First-principles data

r²SCAN predicts that FePd<sub>4</sub>Ag<sub>2</sub> (R-3m) has a (ρλ)_max (worst transport axis) of 25.6 ×10⁻¹⁶ Ω m².
r²SCAN gives SmRhZn (Pnma) a (ρλ)_max (worst transport axis) of 28.9 ×10⁻¹⁶ Ω m².
r²SCAN gives ScTaRu (Cmcm) a (ρλ)_max (worst transport axis) of 20.9 ×10⁻¹⁶ Ω m².
r²SCAN predicts that Rh<sub>4</sub>PdBe<sub>5</sub> (P4/mmm) has a (ρλ)_max (worst transport axis) of 12.0 ×10⁻¹⁶ Ω m².
r²SCAN predicts that Mg<sub>3</sub>Pt<sub>12</sub>Sn (P4/mmm) has a (ρλ)_max (worst transport axis) of 16.8 ×10⁻¹⁶ Ω m².
r²SCAN predicts that Nb<sub>2</sub>VPd (P4/mmm) has a (ρλ)_max (worst transport axis) of 8.48 ×10⁻¹⁶ Ω m².
r²SCAN gives Sc<sub>4</sub>BBr<sub>3</sub>Cl<sub>2</sub> (C2/m) a (ρλ)_max (worst transport axis) of 295 ×10⁻¹⁶ Ω m².
r²SCAN predicts that Mg<sub>2</sub>RuIn (Imm2) has a (ρλ)_max (worst transport axis) of 61.8 ×10⁻¹⁶ Ω m².
r²SCAN predicts that Ca<sub>2</sub>CoRh<sub>2</sub>Ir<sub>2</sub>B<sub>4</sub> (Fmmm) has a (ρλ)_max (worst transport axis) of 28.7 ×10⁻¹⁶ Ω m².
r²SCAN gives Ta<sub>2</sub>Se<sub>3</sub> (C2/m) a (ρλ)_max (worst transport axis) of 84.8 ×10⁻¹⁶ Ω m² and a charge-current spin polarization P<sub>j</sub> of 3 %.
r²SCAN gives CuFeSe<sub>4</sub> (P2/m) a (ρλ)_max (worst transport axis) of 26.3 ×10⁻¹⁶ Ω m² and a charge-current spin polarization P<sub>j</sub> of 67 %.
r²SCAN predicts that SrNi<sub>2</sub>Zn<sub>2</sub> (I4/mmm) has a (ρλ)_max (worst transport axis) of 18.0 ×10⁻¹⁶ Ω m².
r²SCAN+rVV10 predicts that Sr<sub>2</sub>NiSb<sub>2</sub> (C2/m) has a (ρλ)_max (worst transport axis) of 144 ×10⁻¹⁶ Ω m².
r²SCAN predicts that HoOsB4 (Pbam) has a (ρλ)_max (worst transport axis) of 35.2 ×10⁻¹⁶ Ω m².
r²SCAN+rVV10 predicts that Ag<sub>2</sub>RhBr<sub>6</sub> (P-31m) has a (ρλ)_max (worst transport axis) of 43.4 ×10⁻¹⁶ Ω m² and a charge-current spin polarization P<sub>j</sub> of -79 %.
r²SCAN gives Nb<sub>5</sub>ZnSb<sub>2</sub> (I4/mcm) a (ρλ)_max (worst transport axis) of 25.3 ×10⁻¹⁶ Ω m².
r²SCAN gives Y4ScIr5 (P4/mmm) a (ρλ)_max (worst transport axis) of 21.2 ×10⁻¹⁶ Ω m².
r²SCAN predicts that CrFeB (Pnma) has a (ρλ)_max (worst transport axis) of 20.0 ×10⁻¹⁶ Ω m² and a charge-current spin polarization P<sub>j</sub> of -28 %.
r²SCAN gives ScZr5 (Cmmm) a (ρλ)_max (worst transport axis) of 10.5 ×10⁻¹⁶ Ω m².
r²SCAN predicts that SrNi<sub>2</sub>As<sub>2</sub> (I4/mmm) has a (ρλ)_max (worst transport axis) of 22.1 ×10⁻¹⁶ Ω m².
r²SCAN predicts that BaCaMg2In2 (P-3m1) has a (ρλ)_max (worst transport axis) of 30.3 ×10⁻¹⁶ Ω m².
r²SCAN predicts that NdCdTl (P6<sub>3</sub>/mmc) has a (ρλ)_max (worst transport axis) of 23.9 ×10⁻¹⁶ Ω m² and a charge-current spin polarization P<sub>j</sub> of -21 %.
r²SCAN gives Rb<sub>4</sub>IrO<sub>6</sub> (R-3c) a (ρλ)_max (worst transport axis) of 604 ×10⁻¹⁶ Ω m² and a charge-current spin polarization P<sub>j</sub> of 100 %.
r²SCAN gives Ti2Pd3Sb (C2/m) a (ρλ)_max (worst transport axis) of 28.6 ×10⁻¹⁶ Ω m² and a charge-current spin polarization P<sub>j</sub> of 12 %.